Computed values

magnesium zinc oxide (MgZn$_{7}$O$_{8}$) (Cm, no. 8), Co substituting for Mg (CoMg) | r2SCAN with HSE06 band edges | zero phonon line (hole capture at charge 0): 1.52 eV | relaxation energy (hole capture at charge 0): 0.65 eV | mean phonon energy (hole capture at charge 0): 59 meV | lower bound on the Huang Rhys factor (hole capture at charge 0): 11.0 | classical barrier to nonradiative capture (hole capture at charge 0): 0.29 eV | emission peak if radiative (hole capture at charge 0): 0.87 eV
CaNi$_{2}$Ga$_{5}$ intermetallic (Immm, no. 71) | r2SCAN | plasma frequency: 4.93 eV | rms Fermi velocity: 7.69 ×10⁵ m/s | resistivity times mean free path: 16.5 ×10⁻¹⁶ Ω m² | lowest plasma frequency: 4.46 eV | highest plasma frequency: 5.51 eV | resistivity times mean free path along best axis: 13.2 ×10⁻¹⁶ Ω m²
CaAlO(BO$_{3}$) (Ccc2, no. 37), (130) slab, O termination above Ca (out of CaB), B (out of CaB), O and 3 O | r2SCAN | filled surface states above valence top: 1.30 eV | empty surface states below conduction bottom: 0.23 eV | tensile surface stress averaged over directions: -0.2 N/m
corundum-type Mg$_{4}$Ta$_{2}$O$_{9}$ | GW (G0W0 from r2SCAN) | calculated least direct gap: 6.94 eV | quasiparticle weight at valence top: 0.79 | quasiparticle weight at conduction bottom: 0.83 | calculated band gap with spin-orbit coupling: 6.88 eV | calculated least direct gap with spin-orbit coupling: 6.88 eV
CaAu4In5 (C2/m) | r2SCAN | formation energy: -0.38 eV/atom
Sr$_{2}$RuC$_{18}$H$_{18}$Br$_{4}$Cl$_{2}$ (P$\bar{1}$, no. 2) | r2SCAN+rVV10 | magnetic moment: 0.00 μB/atom
RhSbAs (P2$_{1}$/c, no. 14) | r2SCAN+rVV10 | bulk modulus: 136 GPa
AuInSn intermetallic (P4$_{2}$/mmc, no. 131) | r2SCAN | resistivity times mean free path, ρλ (along c): 14.02 10⁻¹⁶ Ω m² | energy relative to the F-43m structure: 0.75 meV/atom
NbReMo2Se8 (Pmm2), -1.5% biaxial strain in the (010) plane | rVV10 (remark: without LO-TO splitting) | highest zone-center phonon: 318 cm-1
C$_{6}$H$_{12}$ClNO$_{2}$ (P2$_{1}$, no. 4) | HSE06 | calculated least direct gap: 6.69 eV | calculated band gap with spin-orbit coupling: 6.59 eV
tetragonal NaBH$_{4}$ (P4$_{2}$/nmc, no. 137) | r2SCAN+rVV10 | shear modulus: 13 GPa | Young's modulus: 34 GPa
Sr$_{3}$Al$_{3}$Si$_{2}$SbO$_{14}$ (P321, no. 150), biaxially strained by +1.5% in the (0001) plane, cell otherwise fixed | r2SCAN | energy relative to the unstrained cell: 3.813 meV/atom | mean in-plane stress, positive in tension: 3.490 GPa
Sc$_{2}$TeO$_{6}$ (P4$_{2}$/mnm, no. 136), F substituting for O (FO), Wyckoff position 4f (0.29, 0.29, 0) | r2SCAN with HSE06 band edges | transition level above valence band (+1/-1): 2.88 eV | transition level below conduction band (+1/-1): 1.46 eV
film of LiCl (100) on CsS (011) | r2SCAN+rVV10 | work of separation: 0.175 J/m² | shortest distance across: 3.57 Å | interface dipole: 0.554 eV
C22H18N4O2S2 (P-1) | r2SCAN+rVV10 | mean Bader charge (C): 0.21 e | mean Bader charge (H): 0.17 e | mean Bader charge (O): -1.20 e | mean Bader charge (N): -1.32 e | mean Bader charge (S): -0.01 e
barium manganese selenide (BaMnSe$_{2}$) (P2$_{1}$/c, no. 14) | r2SCAN+rVV10 | highest phonon frequency: 270 cm-1 | highest longitudinal phonon frequency at gamma: 270 cm-1 | mean phonon frequency: 124 cm-1 | Debye temperature of the mean phonon frequency: 238 K | widest phonon gap: 11 cm-1 | zero point energy: 23.1 meV/atom
CaGa2Se2S2 (Cccm), at 300 K | r2SCAN | median speed (heat carriers along the best direction): 1.9 km/s | median lifetime (heat carriers along the best direction): 2.6 ps
HoAu$_{3}$ intermetallic (Pmmn, no. 59) | PBEsol | formation energy: -0.75 eV/atom
Lu$_{0.7}$Zr$_{0.3}$O$_{1.65}$/ML MoSe$_{2}$ | r2SCAN (remark: a learned potential made the glass; this method failed its lab check) | insulator density: 8.096 g/cm³ | insulator's optical permittivity: 3.914
Mn$_{3}$TeO$_{6}$ (R$\bar{3}$, no. 148) | r2SCAN + SOC | magnetic anisotropy constant: 0.17 MJ/m³ | magnetic anisotropy energy: 0.043 meV per magnetic atom
tetragonal CaWO$_{4}$, +3% strain along [001], no Poisson relaxation | HSE06 | lowest optical phonon at the zone centre (negative if imaginary): 79.87 cm⁻¹
gadolinium cobalt silicide (GdCoSi$_{3}$) (I4mm, no. 107) | r2SCAN | mean Bader charge (Gd): 1.56 e | mean Bader charge (Co): -1.08 e | mean Bader charge (Si): -0.16 e
VPt$_{5}$Ni$_{6}$ intermetallic (Immm, no. 71) | PBEsol | lowest optical phonon at the zone centre (negative if imaginary): 92.32 cm⁻¹
yttrium magnesium vanadium sulfide (Y$_{3}$Mg$_{2}$VS$_{8}$) (R$\bar{3}$m, no. 166), 600 K | r2SCAN | lattice thermal conductivity (a): 2.7 W/(m K) | lattice thermal conductivity (b): 2.7 W/(m K) | lattice thermal conductivity (c): 2.6 W/(m K)